{"formula": "AgMnO2", "sg": "P63/mmc", "xc": "GGA-PBE", "remark": "not the ground state", "net magnetic moment [μB per formula unit]": 3.99}
{"formula": "antiperovskite Ca3PbO", "sg": "Pm-3m", "xc": "r2SCAN meta-GGA", "net magnetic moment [μB per formula unit]": 0.00}
{"formula": "NaAgGa2Te4", "sg": "I-4m2", "xc": "HSEsol", "net magnetic moment [μB per formula unit]": 0.00}
{"formula": "AlSr2SbO6", "sg": "Fm-3m, #225", "xc": "r2SCAN meta-GGA", "net magnetic moment [μB per formula unit]": 0.00}
{"formula": "FePaO4 (iron protactinium oxide)", "sg": "I41/amd, #141", "xc": "r2SCAN meta-GGA", "net magnetic moment [μB per formula unit]": 0.00}
{"formula": "MgTi2H7 (magnesium titanium hydride)", "sg": "R-3m, #166", "xc": "GGA-PBE", "net magnetic moment [μB per formula unit]": 0.00}
{"formula": "Hf2FeN (hafnium iron nitride)", "sg": "R-3m, #166", "xc": "r2SCAN meta-GGA", "remark": "another spin order may be lower", "net magnetic moment [μB per formula unit]": 1.32}
{"formula": "DyPd2Pb intermetallic", "sg": "Fm-3m, #225", "xc": "r2SCAN meta-GGA", "remark": "other calculations of this phase find no net moment", "net magnetic moment [μB per formula unit]": 4.86}
{"formula": "NaBTeO5", "sg": "P-1, #2", "xc": "r2SCAN meta-GGA", "net magnetic moment [μB per formula unit]": 0.00}
{"formula": "K2NiF4-type Ca2GeO4", "sg": "I4/mmm", "xc": "r2SCAN meta-GGA", "net magnetic moment [μB per formula unit]": 0.00}
{"formula": "AgBe2AlTe4 (silver beryllium aluminum telluride)", "sg": "Pmn21, #31", "xc": "r²SCAN+rVV10", "net magnetic moment [μB per formula unit]": 0.00}
{"formula": "Mn4GaAl5 intermetallic", "sg": "C2/m, #12", "xc": "r2SCAN meta-GGA", "net magnetic moment [μB per formula unit]": 11.45}
{"formula": "CuAlTeS", "sg": "Cc", "xc": "HSE06 hybrid DFT", "net magnetic moment [μB per formula unit]": 0.00}
{"formula": "Cs2AuH2 (cesium gold hydride)", "sg": "I4/mmm, #139", "xc": "r²SCAN+rVV10", "net magnetic moment [μB per formula unit]": 0.00}
{"formula": "CsHgS (cesium mercury sulfide)", "sg": "I4/mmm, #139", "xc": "r2SCAN meta-GGA", "net magnetic moment [μB per formula unit]": 0.00}
{"formula": "CsNa4Cu intermetallic", "sg": "I4/mcm, #140", "xc": "r2SCAN meta-GGA", "net magnetic moment [μB per formula unit]": 0.00}